Simulation summary

C18H24N4O8S2 [P-1] by r2SCAN+rVV10 -> average Bader charge of C 0.18 e, average Bader charge of H 0.27 e, average Bader charge of O -1.38 e, average Bader charge of N -1.36 e, average Bader charge of S 3.39 e
PbSnCl4 [P21/c] by r2SCAN+rVV10 -> average Bader charge of Pb 1.36 e, average Bader charge of Sn 1.38 e, average Bader charge of Cl -0.68 e
W2CrB2 [P4/mbm] by r²SCAN -> average Bader charge of W 0.75 e, average Bader charge of Cr 0.60 e, average Bader charge of B -1.05 e
Al2 La4 S1 [C2/m] by r²SCAN -> average Bader charge of La 1.12 e, average Bader charge of Al -1.46 e, average Bader charge of S -1.55 e
Al1 Ge4 Ni2 Sc4 [C2/m] by r²SCAN -> average Bader charge of Sc 1.52 e, average Bader charge of Ni -0.50 e, average Bader charge of Al 0.54 e, average Bader charge of Ge -1.41 e
B2 Hf1 K2 O6 [R-3m] by r²SCAN -> average Bader charge of K 0.86 e, average Bader charge of Hf 2.79 e, average Bader charge of B 2.42 e, average Bader charge of O -1.56 e
Mn1 Rh2 Si1 [P4/mmm] by r²SCAN -> average Bader charge of Rh -0.90 e, average Bader charge of Mn 0.76 e, average Bader charge of Si 1.05 e
Ca1 I5 Rb1 Zn1 [C2/c] by r2SCAN+rVV10 -> average Bader charge of Rb 0.84 e, average Bader charge of Ca 1.52 e, average Bader charge of Zn 0.84 e, average Bader charge of I -0.64 e
C1 Cl1 I1 N2 Sr2 [Cm] by r²SCAN -> average Bader charge of Sr 1.62 e, average Bader charge of C 1.71 e, average Bader charge of N -1.67 e, average Bader charge of I -0.78 e, average Bader charge of Cl -0.84 e
S1 Ti2 [Pnnm] by r²SCAN -> average Bader charge of Ti 0.85 e, average Bader charge of S -1.71 e
Ti8C3ON3 [R-3m] by r²SCAN -> average Bader charge of Ti 1.62 e, average Bader charge of C -2.02 e, average Bader charge of O -1.43 e, average Bader charge of N -1.83 e
F7 La1 Sn1 [P21] by r²SCAN -> average Bader charge of La 2.44 e, average Bader charge of Sn 2.88 e, average Bader charge of F -0.76 e
Pd2 Si3 [P63/mmc] by r²SCAN -> average Bader charge of Pd -0.86 e, average Bader charge of Si 0.57 e
Cu1 La2 O6 Pt1 [C2/m] by r2SCAN+U -> average Bader charge of La 2.16 e, average Bader charge of Cu 1.24 e, average Bader charge of Pt 1.52 e, average Bader charge of O -1.18 e
S2 Sc4 Si1 [Cmcm] by r²SCAN -> average Bader charge of Sc 1.43 e, average Bader charge of Si -2.25 e, average Bader charge of S -1.73 e
Bi1 La5 Te5 [C2/m] by r2SCAN+rVV10 -> average Bader charge of La 1.61 e, average Bader charge of Bi -1.62 e, average Bader charge of Te -1.28 e
C1 La1 Mg1 Y2 [P4/mmm] by r²SCAN -> average Bader charge of La 1.03 e, average Bader charge of Y 1.35 e, average Bader charge of Mg -1.40 e, average Bader charge of C -2.34 e
Cu3 O4 Si1 [I-42m] by r²SCAN -> average Bader charge of Cu 0.87 e, average Bader charge of Si 3.30 e, average Bader charge of O -1.48 e
ordered Cs0.5Rb0.5Br [P4/mmm] by r2SCAN+rVV10 -> average Bader charge of Cs 0.82 e, average Bader charge of Rb 0.84 e, average Bader charge of Br -0.83 e
ScHfPt4Ge2 [Amm2] by r²SCAN -> average Bader charge of Sc 1.71 e, average Bader charge of Hf 1.93 e, average Bader charge of Pt -1.03 e, average Bader charge of Ge 0.24 e
Al1 Fe1 Pt1 [Cmcm] by r²SCAN -> average Bader charge of Fe 0.16 e, average Bader charge of Pt -2.12 e, average Bader charge of Al 1.96 e
CrNi2Pd [P4/mmm] by r²SCAN -> average Bader charge of Cr 0.67 e, average Bader charge of Ni -0.21 e, average Bader charge of Pd -0.25 e
Cr2Ni5Rh2 [C2/m] by r²SCAN -> average Bader charge of Cr 0.88 e, average Bader charge of Ni -0.13 e, average Bader charge of Rh -0.57 e
B1 Ir2 Mg2 Sr1 [P4/mmm] by r²SCAN -> average Bader charge of Sr 1.26 e, average Bader charge of Mg 1.30 e, average Bader charge of Ir -1.49 e, average Bader charge of B -0.11 e